DFT results

Bi4Ta2O11 in P-1, N on O's site, site 2i at 0.09 0.61 0.12; r2SCAN with HSE06 band edges (remark: further charges may be stable); zero-phonon line energy E_ZPL for capture of an electron by the defect with charge 0: 3.03 eV; Franck-Condon shift dFC for capture of an electron by a center of charge 0: 0.83 eV; average phonon energy ⟨ħω⟩ for electron trapping at a defect of charge 0: 50 meV; lower limit of the Huang-Rhys parameter for electron capture at q = 0: 16.7; classical barrier height Eb for radiationless electron capture at defect charge 0: 1.46 eV; free-to-bound emission peak (radiative electron capture, initial q = 0): 2.20 eV
CGe3Si4 in P3m1; DFT-HSE06; N(E) within ~0.2 eV of EF: 0.070 states/eV per atom
cation-ordered rock-salt lithium orthoniobate, conduction electrons; r2SCAN + SOC; Seebeck coefficient α for a doping density of 1e+18/cm³ at 900 K: -760 μV/K; Seebeck coefficient α for a doping density of 1e+19/cm³ at 900 K: -562 μV/K; Seebeck coefficient α for a doping density of 1e+20/cm³ at 900 K: -364 μV/K; Seebeck coefficient α for a doping density of 1e+21/cm³ at 900 K: -168 μV/K
Co6NiTi5 in Immm; DFT-r2SCAN; longest Ni bond length in the first coordination shell: 2.654 angstrom
CrF4Li in P2_1/c; r2SCAN+U; Vzz(Li): 0.134 ×10²¹ V/m²; electric field gradient asymmetry η at the lithium nucleus: 0.40; absolute value of the nuclear quadrupole coupling constant of lithium: 0.129 MHz; highest zero-field quadrupole resonance frequency of the Li nuclei: 0.066 MHz; Vzz(Cr): -6.07 ×10²¹ V/m²; electric field gradient asymmetry η at the chromium nucleus: 0.13
H3NiZr in Cmcm; DFT-r2SCAN; B0: 161 GPa
BaSe4SnTl2 in I-42m; r2SCAN+rVV10 shifted to the HSE06 gap; calculated optical absorption onset relative to Eg: 0.84 eV; photon energy hν at the 10 per micron onset of direct absorption: 2.44 eV; coefficient of direct absorption for 589 nm light: 0.43 per μm; ideal PCE at 0.5 μm absorber thickness (direct transitions only): 11.5 %
Ni3RuSi4Y4 in P-4m2; DFT-r2SCAN; mean Bader charge on yttrium atoms: 1.55 e; mean Bader charge on nickel atoms: -0.58 e; mean Bader charge on ruthenium atoms: -1.16 e; mean Bader charge on silicon atoms: -0.82 e
CsInK2P2 in Ibam; r2SCAN+rVV10 shifted to the HSE06 gap; long-wavelength limit of the optical refractive index n∞: 2.52; electronic dielectric constant: 6.33; real refractive index (589 nm): 2.92; optical anisotropy Δn in the long-wavelength limit: 0.136; optical birefringence at 589 nm: 0.183; photon energy hν at the 1 per micron onset of direct absorption: 1.53 eV
BaCa5Zn4 in P4/mmm; DFT-r2SCAN; plasma frequency: 4.27 eV; rms band velocity at the Fermi level: 5.46 ×10⁵ m/s; figure of merit ρ0λ: 16.1 ×10⁻¹⁶ Ω m²; lowest free-carrier plasma energy: 3.16 eV; max. plasma freq.: 4.73 eV; resistivity × MFP along the best axis: 13.5 ×10⁻¹⁶ Ω m²
Al47PbSi16 in I4/mmm; DFT-PBEsol; E_f: 0.10 eV per atom
Fe3Pd in Fm-3m; DFT-r2SCAN; E_f: 0.01 eV per atom
Co6CuTi5 in Immm, uniaxial strain ∥ [001]: +3%, transverse dimensions constant; DFT-PBEsol; N(E) within ~0.4 eV of EF: 0.956 states/eV per atom; strain energy Es: 9.057 meV per atom; uniaxial stress σ (positive in tension): 7.568 GPa
C3H7NS in P2_12_12_1; r2SCAN+rVV10 shifted to the HSE06 gap; RI at 589 nm (along a): 1.79; refractive index along the b axis at 589 nm: 1.92; refractive index at 589 nm for light polarized along c: 1.69
GeIn2La in P4mm; DFT-r2SCAN; interband imaginary permittivity ε″ at 3 eV: 22; interband imaginary permittivity ε″ at 5 eV: 7.1
Co3NiSi4Zr2 in P-4m2; DFT-PBEsol; theoretical density: 6.657 g/cm³; mean nearest-neighbour distance: 2.357 angstrom; cell length a: 3.708 angstrom; lattice parameter c: 9.618 angstrom; average distance from the Zr site to its 16 nearest neighbors: 2.953 angstrom
AsIn5P4 in I-4m2; DFT-PBEsol; calculated lowest direct bandgap: 0.349 eV
Hf2TiSe4Te2, neutral Se vacancy (site 2 of 4) in a sheet, 27-atom cell, from the pure elements; optB88-vdW (remark: doubtful: it includes the strain energy of another functional's geometry); E_f: 2.94 eV
La3FeSb in P4mm; optB88-vdW; lowest zone-center optical phonon frequency (negative if imaginary): 45.41 cm^-1
FeGa3Hf4 in Pmm2; DFT-r2SCAN; plasma frequency: 2.55 eV; rms band velocity at the Fermi level: 2.67 ×10⁵ m/s; figure of merit ρ0λ: 22.7 ×10⁻¹⁶ Ω m²; lowest free-carrier plasma energy: 1.54 eV; max. plasma freq.: 3.30 eV; resistivity × MFP along the best axis: 14.5 ×10⁻¹⁶ Ω m²
Cu5Se4Zn in P-4; DFT-r2SCAN; calculated bandgap: 0.00 eV
GaAl4P4As in R3m; PET-OMat-S (machine-learned potential); Voigt–Reuss–Hill shear modulus: 45.82 GPa; polycrystalline Young's modulus (Hill): 114.8 GPa; stiffness matrix element C11: 146.7 GPa; stiffness matrix element C12: 47.35 GPa; stiffness matrix element C13: 38.06 GPa; stiffness matrix element C33: 156.8 GPa
Al4GeIr in I4_1/amd; DFT-r2SCAN; volume-normalised absorption cross-section of a small spherical particle in water over 400–700 nm: 9.6 μm²/μm³; volume-normalised absorption cross-section of a small spherical particle in water over 700–1350 nm: 9.7 μm²/μm³
InGaAs2 in I-42d; r2SCAN + SOC (remark: The undoped crystal's own electrons and holes change the coefficient by 10 μV/K or more up to 10¹⁸ per cm³ at 600 K and up to 10¹⁹ at 900 K, and the second set's often at heavier doping and lower temperature too. Those values, of which some even have their sign reversed, hang on the gap, and on giving electrons and holes the same relaxation time. r2SCAN usually makes a gap too narrow. HSE06 gives these bands a gap of 0.80 eV); undoped electrical conductivity over relaxation time along the a axis at 300 K: 0.00024 ×10¹⁸ per Ω m s; undoped electrical conductivity over relaxation time along the a axis at 600 K: 0.044 ×10¹⁸ per Ω m s; undoped electrical conductivity over relaxation time along the a axis at 900 K: 0.30 ×10¹⁸ per Ω m s; intrinsic σ/τ along c at 300 K: 0.00024 ×10¹⁸ per Ω m s; intrinsic σ/τ along c at 600 K: 0.045 ×10¹⁸ per Ω m s; intrinsic σ/τ along c at 900 K: 0.31 ×10¹⁸ per Ω m s